DFT results

Formula	Symmetry	Case	Method	Remark	Result
In7GeIrO8	F-43m	negative charge carriers (e⁻)	HSE06+SOC	-	highest power factor over relaxation time (300 K) 1.6 ×10¹⁰ W/(m K² s); highest power factor over relaxation time (600 K) 4.4 ×10¹⁰ W/(m K² s); highest power factor over relaxation time (900 K) 7.8 ×10¹⁰ W/(m K² s)
ordered AlAs0.5P0.5	I-42d	holes in the valence band	HSE06+SOC	-	highest power factor over relaxation time (300 K) 14 ×10¹⁰ W/(m K² s); highest power factor over relaxation time (600 K) 48 ×10¹⁰ W/(m K² s); highest power factor over relaxation time (900 K) 88 ×10¹⁰ W/(m K² s)
K2Mg(CO3)2	R-3m	holes in the valence band	HSE06+SOC	-	highest power factor over relaxation time (300 K) 9.1 ×10¹⁰ W/(m K² s); highest power factor over relaxation time (600 K) 18 ×10¹⁰ W/(m K² s); highest power factor over relaxation time (900 K) 27 ×10¹⁰ W/(m K² s)
zirconium tungsten oxide ZrW2O8	P-3m1	holes in the valence band	HSE06+SOC	-	highest power factor over relaxation time (300 K) 26 ×10¹⁰ W/(m K² s); highest power factor over relaxation time (600 K) 32 ×10¹⁰ W/(m K² s); highest power factor over relaxation time (900 K) 33 ×10¹⁰ W/(m K² s)
Cd(OH)Cl	P63mc	negative charge carriers (e⁻)	HSE06+SOC	-	highest power factor over relaxation time (300 K) 2.4 ×10¹⁰ W/(m K² s); highest power factor over relaxation time (600 K) 6.6 ×10¹⁰ W/(m K² s); highest power factor over relaxation time (900 K) 12 ×10¹⁰ W/(m K² s)
AgInGeTe4	I-4	negative charge carriers (e⁻)	r2SCAN+SOC	The undoped crystal's own electrons and holes change the coefficient by 10 μV/K or more up to 10¹⁹ per cm³ at 900 K, and the second set's often at heavier doping and lower temperature too. Those values hang on the gap, and on giving electrons and holes the same relaxation time. r2SCAN usually makes a gap too narrow. HSE06 gives these bands a gap of 1.10 eV	highest power factor over relaxation time (with a coefficient of at least 100 microvolt per K, 300 K) 7.5 ×10¹⁰ W/(m K² s)
In2GeTe4	I-42m	electrons	r2SCAN+SOC	The undoped crystal's own electrons and holes change the coefficient by 10 μV/K or more up to 10¹⁹ per cm³ at 300 K, up to 10²⁰ at 600 K and up to 10²⁰ at 900 K, and the second set's often at heavier doping and lower temperature too. Those values hang on the gap, and on giving electrons and holes the same relaxation time. r2SCAN usually makes a gap too narrow. HSE06 gives these bands a gap of 0.29 eV	highest power factor over relaxation time (with a coefficient of at least 100 microvolt per K, 600 K) 19 ×10¹⁰ W/(m K² s)
pyrochlore Ca2Sb2O7	-	holes in the valence band	r2SCAN+SOC	The undoped crystal's own electrons and holes change the coefficient by 10 μV/K or more up to 10¹⁹ per cm³ at 600 K and up to 10²⁰ at 900 K, and the second set's often at heavier doping and lower temperature too. Those values, of which some even have their sign reversed, hang on the gap, and on giving electrons and holes the same relaxation time. r2SCAN usually makes a gap too narrow. HSE06 gives these bands a gap of 1.44 eV	highest power factor over relaxation time (300 K) 21 ×10¹⁰ W/(m K² s); highest power factor over relaxation time (600 K) 29 ×10¹⁰ W/(m K² s); highest power factor over relaxation time (900 K) 29 ×10¹⁰ W/(m K² s)
zircon TbVO4	-	negative charge carriers (e⁻)	r2SCAN+SOC	-	highest power factor over relaxation time (300 K) 4.4 ×10¹⁰ W/(m K² s); highest power factor over relaxation time (600 K) 12 ×10¹⁰ W/(m K² s); highest power factor over relaxation time (900 K) 20 ×10¹⁰ W/(m K² s)
Ga2TeSe2	I41md	holes in the valence band	r2SCAN+SOC	-	highest power factor over relaxation time (with a coefficient of at least 100 microvolt per K, 300 K) 2.6 ×10¹⁰ W/(m K² s)
cubic double perovskite Rb2KBiF6	-	holes in the valence band	HSE06+SOC	-	highest power factor over relaxation time (300 K) 15 ×10¹⁰ W/(m K² s); highest power factor over relaxation time (600 K) 16 ×10¹⁰ W/(m K² s); highest power factor over relaxation time (900 K) 13 ×10¹⁰ W/(m K² s)
YCuSnSe2S	Cmcm	holes in the valence band	r2SCAN+SOC	-	highest power factor over relaxation time (300 K) 12 ×10¹⁰ W/(m K² s); highest power factor over relaxation time (600 K) 29 ×10¹⁰ W/(m K² s); highest power factor over relaxation time (900 K) 44 ×10¹⁰ W/(m K² s)
Sc2GeTe4	C2/m	negative charge carriers (e⁻)	r2SCAN+SOC	The undoped crystal's own electrons and holes change the coefficient by 10 μV/K or more up to 10¹⁹ per cm³ at 600 K and up to 10²⁰ at 900 K, and the second set's often at heavier doping and lower temperature too. Those values hang on the gap, and on giving electrons and holes the same relaxation time. r2SCAN usually makes a gap too narrow. HSE06 gives these bands a gap of 0.66 eV	highest power factor over relaxation time (300 K) 15 ×10¹⁰ W/(m K² s); highest power factor over relaxation time (600 K) 35 ×10¹⁰ W/(m K² s); highest power factor over relaxation time (900 K) 53 ×10¹⁰ W/(m K² s)
Ba2Ti4O9F2	C2/m	negative charge carriers (e⁻)	HSE06+SOC	-	highest power factor over relaxation time (300 K) 11 ×10¹⁰ W/(m K² s); highest power factor over relaxation time (600 K) 16 ×10¹⁰ W/(m K² s); highest power factor over relaxation time (900 K) 21 ×10¹⁰ W/(m K² s)
Al4B6O15	R3	holes in the valence band	r2SCAN+SOC	-	highest power factor over relaxation time (300 K) 11 ×10¹⁰ W/(m K² s); highest power factor over relaxation time (600 K) 15 ×10¹⁰ W/(m K² s); highest power factor over relaxation time (900 K) 15 ×10¹⁰ W/(m K² s)
CdZn4Te4Se	Imm2	electrons	HSE06+SOC	-	highest power factor over relaxation time (with a coefficient of at least 100 microvolt per K, 600 K) 3.7 ×10¹⁰ W/(m K² s); highest power factor over relaxation time (with a coefficient of at least 100 microvolt per K, 900 K) 7.2 ×10¹⁰ W/(m K² s)
Ga2SnO4	Ama2	electrons	HSE06+SOC	-	highest power factor over relaxation time (300 K) 17 ×10¹⁰ W/(m K² s); highest power factor over relaxation time (600 K) 38 ×10¹⁰ W/(m K² s); highest power factor over relaxation time (900 K) 49 ×10¹⁰ W/(m K² s)
tetragonal CsN3	-	holes in the valence band	HSE06+SOC	-	highest power factor over relaxation time (300 K) 23 ×10¹⁰ W/(m K² s); highest power factor over relaxation time (600 K) 27 ×10¹⁰ W/(m K² s); highest power factor over relaxation time (900 K) 25 ×10¹⁰ W/(m K² s)
barium aluminum telluride BaAl2Te4	P4/nbm	negative charge carriers (e⁻)	r2SCAN+SOC	-	highest power factor over relaxation time (with a coefficient of at least 100 microvolt per K, 300 K) 2.3 ×10¹⁰ W/(m K² s); highest power factor over relaxation time (with a coefficient of at least 100 microvolt per K, 600 K) 8.7 ×10¹⁰ W/(m K² s)
RbLi(BH4)2	Cmc21	holes in the valence band	HSE06+SOC	The holes are so heavy that they may hop rather than move in bands, which the calculation assumes	highest power factor over relaxation time (300 K) 18 ×10¹⁰ W/(m K² s); highest power factor over relaxation time (600 K) 22 ×10¹⁰ W/(m K² s); highest power factor over relaxation time (900 K) 24 ×10¹⁰ W/(m K² s)
ScSeS	P-1	holes in the valence band	HSE06+SOC	-	highest power factor over relaxation time (300 K) 15 ×10¹⁰ W/(m K² s); highest power factor over relaxation time (600 K) 36 ×10¹⁰ W/(m K² s); highest power factor over relaxation time (900 K) 59 ×10¹⁰ W/(m K² s)
alpha-HgI2	P42/nmc	negative charge carriers (e⁻)	r2SCAN+SOC	-	highest power factor over relaxation time (300 K) 2.3 ×10¹⁰ W/(m K² s); highest power factor over relaxation time (600 K) 8.2 ×10¹⁰ W/(m K² s); highest power factor over relaxation time (900 K) 14 ×10¹⁰ W/(m K² s)
Ir3Ge7	Im-3m	electrons	HSE06+SOC	-	highest power factor over relaxation time (300 K) 2.7 ×10¹⁰ W/(m K² s); highest power factor over relaxation time (600 K) 8.1 ×10¹⁰ W/(m K² s); highest power factor over relaxation time (900 K) 12 ×10¹⁰ W/(m K² s)
Mg2SnSiAs4	I-4	negative charge carriers (e⁻)	r2SCAN+SOC	-	highest power factor over relaxation time (300 K) 10 ×10¹⁰ W/(m K² s); highest power factor over relaxation time (600 K) 36 ×10¹⁰ W/(m K² s); highest power factor over relaxation time (900 K) 63 ×10¹⁰ W/(m K² s)
magnesium beryllium sulfide MgBe2S3	Cc	holes in the valence band	r2SCAN+SOC	-	highest power factor over relaxation time (300 K) 17 ×10¹⁰ W/(m K² s); highest power factor over relaxation time (600 K) 43 ×10¹⁰ W/(m K² s); highest power factor over relaxation time (900 K) 62 ×10¹⁰ W/(m K² s)
Rb2Au3Tl intermetallic	Pmma	holes in the valence band	HSE06+SOC	-	highest power factor over relaxation time (300 K) 0.13 ×10¹⁰ W/(m K² s); highest power factor over relaxation time (600 K) 0.31 ×10¹⁰ W/(m K² s); highest power factor over relaxation time (900 K) 0.77 ×10¹⁰ W/(m K² s)
ordered CaTe0.8S0.2	Immm	holes in the valence band	r2SCAN+SOC	-	highest power factor over relaxation time (with a coefficient of at least 100 microvolt per K, 300 K) 2.7 ×10¹⁰ W/(m K² s)
Sr2Bi2O2S3	C2/m	holes in the valence band	HSE06+SOC	-	highest power factor over relaxation time (with a coefficient of at least 100 microvolt per K, 300 K) 4.8 ×10¹⁰ W/(m K² s)
yttrium fluoride YF3	P63/m	negative charge carriers (e⁻)	r2SCAN+SOC	-	highest power factor over relaxation time (300 K) 5.3 ×10¹⁰ W/(m K² s); highest power factor over relaxation time (600 K) 19 ×10¹⁰ W/(m K² s); highest power factor over relaxation time (900 K) 33 ×10¹⁰ W/(m K² s)
Ga2TaSbO8	Cmmm	holes	HSE06+SOC	-	highest power factor over relaxation time (300 K) 5.1 ×10¹⁰ W/(m K² s); highest power factor over relaxation time (600 K) 15 ×10¹⁰ W/(m K² s); highest power factor over relaxation time (900 K) 31 ×10¹⁰ W/(m K² s)
Mg4P6N12Te	I-43m	holes in the valence band	r2SCAN+SOC	-	highest power factor over relaxation time (300 K) 8.2 ×10¹⁰ W/(m K² s); highest power factor over relaxation time (600 K) 9.9 ×10¹⁰ W/(m K² s); highest power factor over relaxation time (900 K) 8.6 ×10¹⁰ W/(m K² s)
Bi2Se2S	Immm	negative charge carriers (e⁻)	r2SCAN+SOC	The undoped crystal's own electrons and holes change the coefficient by 10 μV/K or more up to 10¹⁸ per cm³ at 300 K, up to 10¹⁹ at 600 K and up to 10²⁰ at 900 K, and the second set's often at heavier doping and lower temperature too. Those values hang on the gap, and on giving electrons and holes the same relaxation time. r2SCAN usually makes a gap too narrow. HSE06 gives these bands a gap of 0.10 eV	highest power factor over relaxation time (with a coefficient of at least 100 microvolt per K, 300 K) 4.3 ×10¹⁰ W/(m K² s); highest power factor over relaxation time (with a coefficient of at least 100 microvolt per K, 600 K) 47 ×10¹⁰ W/(m K² s)